crystal; symmetry; functional; result
InGa2Al2P3Sb2; C2; r2SCAN; "volume of the unit cell 986.9 Å³; number of atoms in the cell 40"
CuCd2; Fm-3m; r2SCAN; "volume of the unit cell 239.8 Å³; number of formula units Z 4; volume per atom 19.98 Å³"